Simulation summary

Within r2SCAN, orthorhombic Fe3IrCd (No. 51) (remark: the magnetic order is undecided) is found to have a magnetization M of 1.83 μB/atom. NdCu4Al8 (I4/mmm) was studied in r2SCAN, where its (ρλ)_max (worst transport axis) equals 19.0 ×10⁻¹⁶ Ω m². Within CHGNet 0.3.0+D3(BJ) (machine-learned potential), trigonal Sb2Te3 (No. 164) (uniaxially strained by +3% along [1-100], zero transverse strain) is found to have an energy relative to the unstrained structure of 3.095 meV atom⁻¹ and an applied uniaxial stress (σ > 0 for tension) of 1.077 GPa. tetragonal CsNa2VSe4 (No. 121) was studied in r²SCAN+rVV10, where its magnitude of the Na quadrupole coupling constant equals 3.11 MHz, its highest NQR transition frequency for Na equals 1.56 MHz, its Vzz at the V nucleus equals -0.80 ×10²¹ V/m², its vanadium electric field gradient (EFG) asymmetry parameter equals 0.00, its magnitude of the V quadrupole coupling constant equals 1.01 MHz and its highest NQR transition frequency for V equals 0.216 MHz. A substitutional Cl impurity at the O site (2-fold site) in orthorhombic ZnP2O4H4 (No. 51) (1 of 16 replaced) was studied in rVV10, where its net spin magnetic moment per cell equals 1 μB and its largest local magnetic moment (spin contribution) equals 0.127 μB. Within r²SCAN with HSE06 band edges, a substitutional S impurity at the O site in orthorhombic ZrP2O7 (No. 58) (lattice site 8h, frac. coords 0.2 0.93 0.27, in the growth limit where the defect forms most readily) (remark: further charges may be stable; The perfect crystal gains by a distortion that a defect or a carrier set off in another calculation, so it is probably unstable at 0 K, and these numbers are for the undistorted form) is found to have a formation energy in the +2 charge state with the Fermi level at the valence band maximum of -1.78 eV, a formation energy in the +1 charge state with the Fermi level at the valence band maximum of -1.25 eV and a formation energy in the 0 charge state with the Fermi level at the valence band maximum of 0.23 eV. ErNb6Sn5 (R-3m) was studied in r2SCAN, where its interband ε2 averaged over 800–2500 nm equals 40. Within r2SCAN, Y2Ir3ZnSi4 (P-4m2) is found to have an average atomic basin volume of yttrium from Bader analysis of 14.6 Å³, an average atomic basin volume of iridium from Bader analysis of 25.3 Å³, an average atomic basin volume of zinc from Bader analysis of 13.4 Å³ and an average atomic basin volume of silicon from Bader analysis of 12.3 Å³. monoclinic VCrSi4 (No. 3) was studied in r2SCAN, where its dNN(Cr–Si) equals 2.44 Å, its dNN(Si–Si) equals 2.45 Å and its dNN(V–Si) equals 2.46 Å. Within r²SCAN+rVV10, GeSF2 (Pnna) is found to have a bulk/shear modulus ratio of 1.52, a vl of 2.58 km/s, a transverse wave speed cT of 1.53 km/s, a Debye-averaged speed of sound of 1.69 km/s, a Debye characteristic temperature of 191 K and an amorphous limit of the lattice thermal conductivity of 0.45 W m⁻¹ K⁻¹. Within HSE06, hexagonal Sr2CoTaO6 (No. 190) is found to have a theoretical bandgap energy of 4.39 eV. Within r2SCAN, orthorhombic BaCu3Zn2 (No. 63) is found to have a dNN(Cu–Zn) of 2.52 Å, a dNN(Cu–Cu) of 2.55 Å and a dNN(Ba–Cu) of 3.22 Å. Within HSE06, rock-salt ThC (Fm-3m) is found to have a formation energy of -0.37 eV per atom. Experiment gives it a formation enthalpy of -29.6 kcal/mol (single crystal, 298 K). Within r2SCAN, a vacancy on the O sublattice neighboring a substitutional Ge impurity at the Y site in cubic Y2O3 (No. 206) is found to have a metastable (+2/+3) defect level above the top of the valence band of 2.35 eV, a metastable (+1/+2) defect level above the top of the valence band of 1.48 eV, a metastable (0/+1) defect level above the top of the valence band of 3.54 eV and a metastable acceptor ionization energy (-1/0) of 3.56 eV. rhombohedral SrAu2Zn (No. 166) was studied in optPBE-vdW, where its incompressibility equals 54 GPa. Within r²SCAN+rVV10 shifted to the HSE06 gap, orthorhombic Cs2CuVS4 (No. 70) is found to have a theoretical blueshift of the absorption onset from the bandgap of 0.37 eV, a direct absorption edge (α = 10 μm⁻¹) of 2.80 eV, a coefficient of direct absorption for 589 nm light of 0.00 per μm and an ideal solar cell efficiency for a 0.5 μm thick absorber with direct absorption only of 7.9 %.